DFT results

Mn3Ir (space group P63/mmc, no. 194) | PBEsol | cell volume V (Z = 2): 90.75 Å³
Ag2HgSnTe3S (space group Cm, no. 8) | HSE06+D3 | cell volume V (16 atoms): 473.9 Å³
SrBiF5 (space group Pbcm) | r²SCAN | cell volume V: 432.0 Å³ | number of formula units Z: 4 | volume per atom: 15.43 Å³
CsNaAu2F8 (space group Imm2, no. 44) | r²SCAN (remark: doubtful: it relaxed to a cell whose proportions differ from the given one's by over 8%) | cell volume V: 415.6 Å³ | number of atoms in the cell: 24
Ga5Sb2AsTe3 (space group Pmm2) | r²SCAN | cell volume V: 322.1 Å³ | number of atoms in the cell: 11
Rb2PbMnI6 (space group R-3, no. 148) | r2SCAN+U+rVV10 | cell volume V (hexagonal axes, 30 atoms): 1260 Å³
SbAs2S3I3 (space group P21, no. 4) | r2SCAN+D4 | cell volume V: 569.7 Å³ | number of formula units Z: 2 | volume per atom: 31.65 Å³
Ca3Pd3In (space group Cmcm, no. 63) | r²SCAN | cell volume V (28 atoms): 651.3 Å³
Gd2Ni21C6 (space group Fm-3m) | PBE+U | cell volume V: 1187 Å³ | number of formula units Z: 4
Cd3ZnSe4 (space group Pmc21) | r²SCAN | cell volume V: 435.6 Å³ | number of formula units Z: 2 | volume per atom: 27.23 Å³
iridium ditelluride (IrTe2) (space group P-3m1, no. 164) | optB88-vdW | cell volume V (Z = 1): 75.78 Å³ | volume per atom: 25.26 Å³
LiSc3Zn4 (space group Im-3m, no. 229) | r²SCAN | cell volume V: 285.6 Å³ | number of formula units Z: 2
LiTaNi2Sb2 (space group R3m, no. 160) | r²SCAN | cell volume V (hexagonal axes): 310.3 Å³ | number of atoms in the cell: 18
PtPd6Hg (space group P4/mmm, no. 123) | PET-OMat-S (machine-learned potential) | cell volume V: 127.8 Å³ | number of formula units Z: 1
ScPtNiSn (space group F-43m) | MS2 | cell volume V (Z = 4): 259.6 Å³
MgNiZn10 (space group Imm2, no. 44) | PBEsol | cell volume V: 331.1 Å³ | number of formula units Z: 2 | volume per atom: 13.80 Å³
HfZr2SiC4 (space group P3m1, no. 156) | PBEsol | cell volume V (Z = 1): 116.3 Å³
Cu3AsS4 (space group I-42m) | HSE03 | cell volume V: 295.9 Å³ | number of atoms in the cell: 16
paraelectric lead bismuth niobate | PBE+D3(BJ) | cell volume V (Z = 2): 380.1 Å³
In3Ga2AsSb4 (space group Cm, no. 8) | PBE | cell volume V: 648.1 Å³ | number of atoms in the cell: 20
GeSi3O8 (space group P3) | PBEsol | cell volume V: 195.8 Å³ | number of formula units Z: 1
In3GaP3Sb (space group Cm, no. 8) | r2SCAN+D3(BJ)-ATM+SOC | cell volume V (16 atoms): 417.1 Å³
lithium nitrate (LiNO3) (space group R32, no. 155) | SevenNet-0 (machine-learned potential) | cell volume V (hexagonal axes): 158.4 Å³ | number of atoms in the cell: 15
Fe3Co4Pd5 (space group Pmmm, no. 47) | MACE-MPA-0 (machine-learned potential) | cell volume V: 160.5 Å³ | number of formula units Z: 1
CaZrNi2Sb2 (space group R3m, no. 160) | SevenNet-0 (machine-learned potential) | cell volume V (hexagonal axes): 376.8 Å³ | number of atoms in the cell: 18 | volume per atom: 20.93 Å³
Cs3RbRhO4 (space group Cm, no. 8) | HSE06 | cell volume V: 438.5 Å³ | number of atoms in the cell: 18
Hg3Zn2Se5 (space group Imm2, no. 44) | PET-MAD-S 1.6 (machine-learned potential) | cell volume V: 534.0 Å³ | number of atoms in the cell: 20
HfV3Co4Si4 (space group Pm, no. 6) | r²SCAN | cell volume V: 148.5 Å³ | number of formula units Z: 1
Hf3N4 (space group Fd-3m) | r²SCAN | cell volume V (56 atoms): 739.2 Å³ | volume per atom: 13.20 Å³
LiSiNO (space group Pmmn) | MACE-MPA-0+D3(BJ) (machine-learned potential) | cell volume V: 61.34 Å³ | number of atoms in the cell: 8
YBiTe3 (space group R3m) | r2SCAN+rVV10 | cell volume V (hexagonal axes, 15 atoms): 517.6 Å³ | volume per atom: 34.51 Å³
Zr4PdZn (space group P4/mmm, no. 123) | HSE06 | cell volume V: 121.3 Å³ | number of formula units Z: 1